Simulation summary

1. tetragonal ruthenium silicide RuSi2 (space group #140): HSE06 unit cell volume (Z = 4) 165.4 Å³
2. cubic AlGe26Te27 (space group #225): HSEsol unit cell volume 5584 Å³, number of formula units Z 4, volume per atom 25.85 Å³
3. monoclinic cobalt boride Co4B3 (space group #15): PET-OMat-S (machine-learned potential) unit cell volume 231.6 Å³, number of atoms in the cell 28
4. RhTiRuSe4 (space group Cm): r2SCAN unit cell volume (14 atoms) 258.7 Å³
5. orthorhombic Au3Ag intermetallic (space group #65): optB88-vdW unit cell volume (8 atoms) 142.8 Å³, volume per atom 17.85 Å³
6. B2 NiAl (space group #221): revPBE unit cell volume 24.64 Å³, number of formula units Z 1
7. orthorhombic BaCeCuSe2S (space group #63): r2SCAN+rVV10 unit cell volume 619.0 Å³, number of formula units Z 4
8. orthorhombic ruthenium boride RuB2 (space group #59): HSE06 unit cell volume (6 atoms) 52.88 Å³
9. orthorhombic Ga6P5As (space group #25): GFN1-xTB (tight binding) unit cell volume (12 atoms) 272.9 Å³, volume per atom 22.74 Å³
10. RuCo3Ni3 (space group R3m): PBEsol unit cell volume (hexagonal axes, Z = 3) 229.6 Å³
11. rhombohedral yttrium niobium oxide Y6NbO12 (space group #148): r2SCAN unit cell volume (hexagonal axes) 772.0 Å³, number of atoms in the cell 57
12. orthorhombic yttrium cobalt boride YCo2B2 (space group #70): MACE-MPA-0 (machine-learned potential) unit cell volume 483.2 Å³, number of atoms in the cell 40, volume per atom 12.08 Å³
13. hexagonal rubidium thallium telluride Rb2Tl12Te7 (space group #174): HSE06 unit cell volume (Z = 1) 822.4 Å³, volume per atom 39.16 Å³
14. orthorhombic magnesium rhodium cobalt antimonide Mg2RhCoSb2 (space group #72): MACE-MPA-0 (machine-learned potential) unit cell volume (24 atoms) 455.5 Å³
15. Fe9Co2Pt (space group P4/mmm): SevenNet-0 (machine-learned potential) (remark: doubtful: it relaxed to a cell whose proportions differ from the given one's by over 8%) unit cell volume (12 atoms) 145.2 Å³
16. monoclinic CaZn2PI3 (space group #6): r2SCAN unit cell volume 237.6 Å³, number of atoms in the cell 7
17. trigonal Cd3Se2Te (space group #164): WC unit cell volume 141.8 Å³, number of formula units Z 1
18. rhombohedral KRb2Ag3BiSb (space group #160): r2SCAN unit cell volume (hexagonal axes) 814.6 Å³, number of formula units Z 3
19. tetragonal indium gallium aluminum arsenide InGa2Al2As5 (space group #119): PET-OMAD-S (machine-learned potential) unit cell volume 477.0 Å³, number of formula units Z 2
20. orthorhombic MnVPt6Ni intermetallic (space group #42): r2SCAN (remark: doubtful) unit cell volume (Z = 4) 518.0 Å³
21. BeScAlSe4 (space group I-4): PBEsol unit cell volume (14 atoms) 335.6 Å³
22. tetragonal ZnAl2GeN4 (space group #121): r2SCAN+rVV10 unit cell volume 172.8 Å³, number of atoms in the cell 16, volume per atom 10.80 Å³
23. CsCl-type AgZn: PBEsol unit cell volume (Z = 1) 30.07 Å³, volume per atom 15.03 Å³
24. Tl4GeSnF12 (space group P-3m1): MACE-MPA-0 (machine-learned potential) unit cell volume 319.9 Å³, number of formula units Z 1, volume per atom 17.77 Å³